Simulation summary

According to r²SCAN, Fe substituting for Ru in La2RuNi3Si4 (P-4m2) (1 in 4) has a density of states within about 0.4 eV of the Fermi energy of 0.480 states/eV per atom.
At the r²SCAN level, LiPaPt2P2 (P-3m1) shows a ΔH_f of -1.02 eV atom⁻¹.
At the r²SCAN level, SrMg3Rh (Pm-3m) shows an interband part of Im ε(ω) at a photon energy of 0.5 eV of 14, an interband part of Im ε(ω) at a photon energy of 0.75 eV of 7.9, an interband part of Im ε(ω) at a photon energy of 1 eV of 4.1, an interband part of Im ε(ω) at a photon energy of 1.25 eV of 3.9, an interband part of Im ε(ω) at a photon energy of 1.5 eV of 9.7 and an interband part of Im ε(ω) at a photon energy of 2 eV of 12.
According to r2SCAN+rVV10, Sn(HF2)F3 (C2/c) has a conduction-band density-of-states effective mass of 0.67 m0, an effective density of states in the conduction band at room temperature of 1.4e+19 cm⁻³, an energy separation between the two lowest conduction bands of 2.48 eV, an effective hole mass of 10 m0, a density of states effective mass of holes of 15 m0 and a valence band effective density of states N_v at room temperature of 1.4e+21 cm⁻³.